Computed values

MACE-MPA-0 (machine-learned potential) run on SrGe4O9 (#5) finished: cell volume (28 atoms) = 364.9 Å³
MACE-MPA-0 (machine-learned potential) run on NaHTeO4 (#14) finished: cell volume (28 atoms) = 422.0 Å³
r²SCAN+D3(BJ)-ATM+SOC run on Ti4Ru3Cu (Pmmm) finished: cell volume = 114.1 Å³, number of formula units Z = 1
SCAN+rVV10 run on Mg2SiO4 (Cmc21) finished: cell volume = 239.7 Å³, number of formula units Z = 4
PET-MAD-S 1.6 (machine-learned potential) run on AlB4N5 (R3m) finished: cell volume (hexagonal axes) = 202.8 Å³, number of atoms in the cell = 30
r²SCAN+rVV10 run on Ag2CuPO4 (P-1) finished: cell volume = 1029 Å³, number of formula units Z = 10
r²SCAN run on Fe5Ge2Te2 (P-3m1) finished: cell volume (Z = 1) = 158.9 Å³
r²SCAN+U run on CrF3 (#204) finished: cell volume (Z = 12) = 821.8 Å³
r²SCAN run on monoclinic Ga2Se3 finished: cell volume (Z = 4) = 503.0 Å³
r²SCAN+rVV10 run on IrGe4 (#152) finished: cell volume = 259.9 Å³, number of formula units Z = 3
rMS-RPBEl run on Nb3AuN (#221) finished: cell volume = 75.78 Å³, number of atoms in the cell = 5
HSE run on V2Rh (#12) finished: cell volume (Z = 4) = 158.3 Å³, volume per atom = 13.20 Å³